r²SCAN predicts that KNd(CO3)2 in Pmn21 has a heat of formation of -2.3 eV per atom. r²SCAN gives orthorhombic Ag₅Y₆Ge in Cmmm a plasma frequency of 2.96 eV, an RMS Fermi velocity of 3.65 ×10⁵ m/s, an electrical resistivity times electron MFP of 21.9 ×10⁻¹⁶ Ω m², a minimum plasma frequency of 2.62 eV, a plasma frequency along the direction where it is highest of 3.29 eV and a best-axis ρλ of 17.8 ×10⁻¹⁶ Ω m². r2SCAN+rVV10 gives YSe2Cl2 in C2/m an energy above the hull (EAH) of 78 meV/atom, an E_coh of 4.21 eV per atom and a theoretical density of 3.54 g/cm³. MACE-MPA-0 (machine-learned potential) predicts that TaRh4Al5 in P4/mmm has a second-order elastic constant C44 of 119.5 GPa, a VRH Poisson's ratio of 0.293, a speed of sound (longitudinal, polycrystalline) of 6.194 km s⁻¹, a v_t (polycrystal) of 3.349 km s⁻¹ and a θ_D from elastic constants of 460.3 K.